ZnMgO₂ (space group Cm) | rigid-ion Morse (force field) | cell volume 222.9 Å³ | number of atoms in the cell 24